Compound; Space group; System; Method; Remark; Substitution energy [eV]
InScYN3; Pmmn; tin incorporated on the indium sublattice (Sn_In), 1-in-8 replacement; GGA-PBEsol; -; 0.72
ZnCd3SSe3; Pm; indium incorporated on the cadmium sublattice (In_Cd) (site 1 of 3), 1-in-12 replacement; HSE; doubtful: it includes the strain energy of another functional's geometry; 1.20
beta-ZrSi; Cmcm; Al substituting for Si, 1 in 12; HSE; -; 0.65
pentatungsten trisilicide; C2/c; hafnium incorporated on the tungsten sublattice (Hf_W) (15-fold site), 1-in-20 replacement; WC; doubtful: it includes the strain energy of another functional's geometry; -1.28
C11b AlCr2; I4/mmm; niobium incorporated on the aluminum sublattice (Nb_Al), 1-in-9 replacement; MACE-MPA-0 (machine-learned potential); -; 0.43
YSb4Te7; P-3m1; lead incorporated on the antimony sublattice (Pb_Sb) (3-fold site), 1-in-12 replacement; r2SCAN+D3(BJ); -; -1.61
dihafnium silicide; I4/mcm; aluminum incorporated on the silicon sublattice (Al_Si), 1-in-8 replacement; GGA-PBEsol; -; 1.56
stibnite Sb2S3; Pnma; In substituting for Sb (5-fold site), 1 in 16; r2SCAN+D3(BJ); -; -0.58
GaInMgO4; Imma; germanium incorporated on the indium sublattice (Ge_In), 1-in-4 replacement; optB88-vdW; doubtful: it includes the strain energy of another functional's geometry; 1.02
PtCa2O4; Pbam; sulfur incorporated on the oxygen sublattice (S_O) (next to 2 Pt), 1-in-16 replacement; SevenNet-0 (machine-learned potential); -; 2.19
In8P3As5; Cm; mercury incorporated on the indium sublattice (Hg_In) (site 6 of 6), 1-in-16 replacement; SCAN+rVV10; doubtful: it includes the strain energy of another functional's geometry; 1.40
W2VReS8; Pmm2; As substituting for S (site 4 of 4), 1 in 16; r2SCAN+D3(BJ); -; 1.97
TaNb7N4; P3m1; O substituting for N (site 2 of 4), 1 in 16; SevenNet-0 (machine-learned potential); -; 0.03
titanium oxybromide; Pmmn; chlorine incorporated on the bromine sublattice (Cl_Br), 1-in-8 replacement; r²SCAN; doubtful: it includes the strain energy of another functional's geometry; -0.63
ZnLa2BaO5; I4/mcm; calcium incorporated on the barium sublattice (Ca_Ba), 1-in-4 replacement; HSE; -; 0.64
AlPt5; Cmmm; gold incorporated on the platinum sublattice (Au_Pt) (site 1 of 3), 1-in-30 replacement; PET-OMat-S (machine-learned potential); -; 0.57
A15 Mo3Pt; Pm-3n; Fe substituting for Mo, 1 in 24; MACE-MPA-0 (machine-learned potential); -; 0.24
cubic double perovskite strontium aluminum tantalate; -; hydrogen incorporated on the oxygen sublattice (H_O), 1-in-24 replacement; GGA-PBEsol; doubtful; 5.96
1T-TiS2; P-3m1; Ge substituting for Ti, 1 in 9; r2SCAN+D3(BJ); -; 4.24
Al4PAs3; Pmn21; zinc incorporated on the aluminum sublattice (Zn_Al) (site 3 of 4), 1-in-16 replacement; r²SCAN; -; 1.62
rock-salt lead telluride; -; magnesium incorporated on the lead sublattice (Mg_Pb), 1-in-16 replacement; PET-OMat-S (machine-learned potential); -; -0.64
Ga7BAs4Sb4; Amm2; sulfur incorporated on the arsenic sublattice (S_As) (site 1 of 3), 1-in-8 replacement; OFR2; doubtful: it includes the strain energy of another functional's geometry; 0.27
PdAu4In2; Cmmm; Ag substituting for In, 1 in 8; HSE; -; 0.66
AuCaSr2; Cmcm; yttrium incorporated on the calcium sublattice (Y_Ca), 1-in-6 replacement; GGA-PBEsol; -; 0.50
tetragonal scheelite BiVO4; I41/a; P substituting for Bi, 1 in 4; OFR2; doubtful: it includes the strain energy of another functional's geometry; 1.35
Zn3PdPt2Zr3; P31m; aluminum incorporated on the zinc sublattice (Al_Zn), 1-in-9 replacement; r2SCAN+SOC; doubtful: it includes the strain energy of another functional's geometry; -0.70
niobium monosulfide; P3m1; zirconium incorporated on the niobium sublattice (Zr_Nb), 1-in-18 replacement; PET-MAD-S 1.6 (machine-learned potential); -; -1.64
B2 ZnY; Pm-3m; gallium incorporated on the zinc sublattice (Ga_Zn), 1-in-16 replacement; GGA-PBEsol; -; -0.67
TiZr2S6; P-3m1; nitrogen incorporated on the sulfur sublattice (N_S) (site 2 of 3), 1-in-24 replacement; MACE-MPA-0+D3(BJ) (machine-learned potential); -; 0.94
hexagonal Sb2Te; P-3m1; Cd substituting for Sb (site 3 of 3), 1 in 24; MS-PBEl; doubtful: it includes the strain energy of another functional's geometry; 0.58
Ca2Ta2O7; C2/m; Nb substituting for Ta, 1 in 6; HSE; doubtful; 0.51
Mn5Li7O12; P2/m; iron incorporated on the manganese sublattice (Fe_Mn) (site 1 of 3), 1-in-10 replacement; GGA-PBEsol; doubtful: the run may have ended in a false, metastable or unconverged electronic or spin state; 0.97